DFT results

* NbZrHfN3 (P3m1): r²SCAN cell volume V (6 atoms) 68.56 Å³